Computed values

According to PBEsol, InAl4NAs4 (space group Imm2, No. 44) (remark: without LO-TO splitting) has a highest phonon wavenumber at q = 0 (without LO–TO splitting) of 449 cm⁻¹.
At the SevenNet-0 (machine-learned potential) level, TiNH (space group F-43m, No. 216) (remark: without LO-TO splitting) shows a highest phonon wavenumber at q = 0 (without LO–TO splitting) of 928 cm⁻¹.